{"compound": "LaScHfIr2", "space_group": "I-4m2", "method": "DFT (r2SCAN)", "nearest-neighbour Ir–Ir distance [Å]": 2.66, "first-neighbor distance r(Hf–Ir) [Å]": 2.69, "first-neighbor distance r(Sc–Ir) [Å]": 2.69, "first-neighbor distance r(La–Ir) [Å]": 3.38}
{"compound": "orthorhombic La3TaO7 (001)/cubic La2Hf2O7 (110)", "method": "r2SCAN+rVV10", "interface separation energy [J/m^2]": 1.71, "smallest cross-interface atomic separation [Å]": 1.93}
{"compound": "La4Sb2N", "space_group": "I4/mmm", "method": "r2SCAN+rVV10", "lightness in the CIE L*a*b* color space": 63, "CIE a*": -3, "b* value": 1, "CIE 1976 a,b chroma": 3}
{"compound": "TiVF6", "space_group": "Fm-3m", "method": "r2SCAN+U", "magnetic polarization J [T]": 0.29}